Simulation summary

[DFT-r2SCAN] Ag2Au8Bi in C2/m: Vzz at the Ag nucleus = 4.33 ×10²¹ V/m², EFG asymmetry parameter η at the Ag site = 0.59, Vzz at the Bi nucleus = 10.3 ×10²¹ V/m², magnitude of the Bi quadrupole coupling constant = 105 MHz, position of the highest-frequency peak in the bismuth NQR spectrum = 17.5 MHz
[DFT-r2SCAN] double perovskite MoCaBa2O6: Vzz at the Ba nucleus = 0.00 ×10²¹ V/m², Vzz at the Ca nucleus = 0.00 ×10²¹ V/m², Vzz at the Mo nucleus = 0.00 ×10²¹ V/m², Vzz at the O nucleus = -0.54 ×10²¹ V/m², EFG asymmetry parameter η at the O site = 0.00, magnitude of the O quadrupole coupling constant = 0.334 MHz
[r2SCAN+rVV10] N2S3O2 in C2/c, No. 15: Vzz at the N nucleus = -6.67 ×10²¹ V/m², EFG asymmetry parameter η at the N site = 0.46, magnitude of the N quadrupole coupling constant = 3.30 MHz, position of the highest-frequency peak in the nitrogen NQR spectrum = 2.85 MHz, Vzz at the O nucleus = -10.4 ×10²¹ V/m², EFG asymmetry parameter η at the O site = 0.74
[r2SCAN+U] Li3Mn2Cl8 in C2/m: Vzz at the Mn nucleus = -1.28 ×10²¹ V/m², EFG asymmetry parameter η at the Mn site = 0.08, magnitude of the Mn quadrupole coupling constant = 10.2 MHz, position of the highest-frequency peak in the manganese NQR spectrum = 3.07 MHz
[r2SCAN+rVV10] potassium silver vanadium selenide K2AgVSe4 in Fddd, No. 70: Vzz at the V nucleus = 1.64 ×10²¹ V/m², EFG asymmetry parameter η at the V site = 0.78, magnitude of the V quadrupole coupling constant = 2.06 MHz, position of the highest-frequency peak in the vanadium NQR spectrum = 0.413 MHz, Vzz at the Se nucleus = -9.17 ×10²¹ V/m², EFG asymmetry parameter η at the Se site = 0.85
[DFT-r2SCAN] intermetallic Y2Pd3Al in P6_3/mmc, No. 194: Vzz at the Al nucleus = -0.53 ×10²¹ V/m², EFG asymmetry parameter η at the Al site = 0.00, magnitude of the Al quadrupole coupling constant = 1.90 MHz, position of the highest-frequency peak in the aluminum NQR spectrum = 0.569 MHz
[DFT-r2SCAN] intermetallic SrRh3Ga2 in P6/mmm, No. 191: Vzz at the Ga nucleus = -8.83 ×10²¹ V/m², EFG asymmetry parameter η at the Ga site = 0.00, magnitude of the Ga quadrupole coupling constant = 36.5 MHz, position of the highest-frequency peak in the gallium NQR spectrum = 18.3 MHz
[DFT-r2SCAN] BiLaGeO5 in Pbca, No. 61: Vzz at the La nucleus = -5.88 ×10²¹ V/m², EFG asymmetry parameter η at the La site = 0.88, magnitude of the La quadrupole coupling constant = 29.3 MHz, position of the highest-frequency peak in the lanthanum NQR spectrum = 5.76 MHz, Vzz at the Bi nucleus = -53.7 ×10²¹ V/m², EFG asymmetry parameter η at the Bi site = 0.16